DFT results

According to r2SCAN, the yttrium zirconium sulfide Y₂Zr₂S₇ [Imm2] has a volume per atom of 19.9 Å³ per atom.
At the r2SCAN level, intermetallic Pd₅Sn [R32] shows a volume per atom of 15.6 Å³ per atom.